DFT results

Crystal  Space group  Theory  Result
hexagonal Y3InO  P6_3/mmc  r2SCAN  closest Y–O contact distance 2.41 Å; closest Y–In contact distance 3.39 Å
NaEuMnH6  F-43m  r2SCAN  closest Mn–H contact distance 1.64 Å; closest Eu–H contact distance 2.56 Å; closest Na–H contact distance 2.56 Å
monoclinic Ni6AuZn2  C2/m  r2SCAN  distance between nearest nickel atoms 2.39 Å; closest Ni–Zn contact distance 2.47 Å; closest Ni–Au contact distance 2.58 Å
triclinic BC20BrF14  P-1  r2SCAN+rVV10  closest C–F contact distance 1.32 Å; distance between nearest carbon atoms 1.37 Å; closest B–C contact distance 1.55 Å; closest B–Br contact distance 1.89 Å
tetragonal Pd6PtCu2  P4_2/mnm  r2SCAN  closest Pd–Cu contact distance 2.71 Å; distance between nearest palladium atoms 2.71 Å; closest Pd–Pt contact distance 2.71 Å
Zr5Co2Ga  I4/mcm  r2SCAN  distance between nearest cobalt atoms 2.64 Å; closest Zr–Co contact distance 2.65 Å; closest Zr–Ga contact distance 2.89 Å
hexagonal LaRh2Cu3  P6/mmm  r2SCAN  distance between nearest copper atoms 2.53 Å; closest Rh–Cu contact distance 2.61 Å; closest La–Rh contact distance 2.92 Å
monoclinic SrFe2O4  P2_1/c  r2SCAN+U  closest Fe–O contact distance 1.83 Å; closest Sr–O contact distance 2.42 Å
tetragonal Y2NiIr4Ge3  P-4m2  r2SCAN  closest Ir–Ge contact distance 2.40 Å; closest Ni–Ir contact distance 2.46 Å; closest Y–Ir contact distance 3.14 Å
monoclinic Cu3Fe2(SeO3)6  P2_1/c  r2SCAN+U  closest Se–O contact distance 1.69 Å; closest Cu–O contact distance 1.94 Å; closest Fe–O contact distance 1.96 Å
tetragonal YZn2Ga2  I4/mmm  r2SCAN  distance between nearest zinc atoms 2.36 Å; closest Zn–Ga contact distance 2.54 Å; closest Y–Zn contact distance 3.12 Å
V2Co9Pd  P4/mmm  r2SCAN  closest V–Co contact distance 2.48 Å; distance between nearest cobalt atoms 2.49 Å; closest Co–Pd contact distance 2.53 Å
orthorhombic Rb2TlS2  Cmc2_1  r2SCAN+rVV10  closest Tl–S contact distance 2.74 Å; closest Rb–S contact distance 3.18 Å
Fr3NpCl6  C2/m  r2SCAN+rVV10  closest Np–Cl contact distance 2.73 Å; closest Fr–Cl contact distance 3.41 Å
monoclinic Sb2CNH3F14  P2_1/m  r2SCAN+rVV10  closest N–H contact distance 1.03 Å; closest C–F contact distance 1.32 Å; closest H–F contact distance 1.80 Å; closest Sb–F contact distance 1.86 Å
monoclinic BaCO3  C2/c  r2SCAN  closest C–O contact distance 1.28 Å; closest Ba–O contact distance 2.67 Å
rhombohedral Tl2BiGaI6  R3  r2SCAN+rVV10  closest Bi–I contact distance 3.08 Å; closest Ga–I contact distance 3.10 Å; closest Tl–I contact distance 3.51 Å
monoclinic KCu(HSeO3)2Br  P2/c  r2SCAN+U  closest H–O contact distance 1.00 Å; closest Se–O contact distance 1.70 Å; closest Cu–O contact distance 1.97 Å; closest Cu–Br contact distance 2.76 Å; closest K–O contact distance 2.84 Å
monoclinic SrBiSb  P2_1/m  r2SCAN+rVV10  distance between nearest antimony atoms 2.93 Å; distance between nearest bismuth atoms 3.10 Å; closest Sr–Sb contact distance 3.41 Å
orthorhombic Ba2PtSi3  Pmm2  r2SCAN  closest Pt–Si contact distance 2.37 Å; distance between nearest silicon atoms 2.42 Å; closest Ba–Si contact distance 3.46 Å; closest Ba–Pt contact distance 3.48 Å
triclinic ScAlV2O6  P1  r2SCAN+U  closest Al–O contact distance 1.88 Å; closest V–O contact distance 1.94 Å; closest Sc–O contact distance 2.02 Å
orthorhombic Sc6Co5Ir  Cmmm  r2SCAN  closest Sc–Co contact distance 2.72 Å; closest Sc–Ir contact distance 2.74 Å
cubic TiNi10B3  Fm-3m  r2SCAN  closest Ni–B contact distance 2.03 Å; closest Ti–Ni contact distance 2.38 Å
monoclinic CsAlF4·2H2O  C2/c  r2SCAN  closest O–H contact distance 0.99 Å; closest H–F contact distance 1.57 Å; closest Al–F contact distance 1.79 Å; closest Cs–F contact distance 3.00 Å
orthorhombic KCdF3  -  r2SCAN  closest Cd–F contact distance 2.22 Å; closest K–F contact distance 2.65 Å
monoclinic KCaCuH4  P2_1/m  r2SCAN  closest Cu–H contact distance 1.60 Å; closest Ca–H contact distance 2.37 Å; closest K–H contact distance 2.69 Å
tetragonal ZnInAlS4  I-4  r2SCAN  closest Al–S contact distance 2.27 Å; closest Zn–S contact distance 2.34 Å; closest In–S contact distance 2.48 Å
tetragonal Mg2Ag9Zn  P4/mmm  r2SCAN  distance between nearest silver atoms 2.85 Å; closest Ag–Zn contact distance 2.85 Å; closest Mg–Ag contact distance 2.90 Å
tetragonal Rb2SeCl4  I4/mmm  r2SCAN+rVV10  closest Se–Cl contact distance 2.46 Å; closest Rb–Cl contact distance 3.33 Å
orthorhombic LaGa2Al4  Cmmm  r2SCAN  distance between nearest gallium atoms 2.52 Å; closest Ga–Al contact distance 2.62 Å; closest La–Ga contact distance 3.24 Å
orthorhombic Nd3SbO7  Cmcm  r2SCAN  closest Sb–O contact distance 1.98 Å; closest Nd–O contact distance 2.30 Å
trigonal NaMgPuCl6  P-31c  r2SCAN+U  closest Mg–Cl contact distance 2.52 Å; closest Pu–Cl contact distance 2.74 Å; closest Na–Cl contact distance 2.86 Å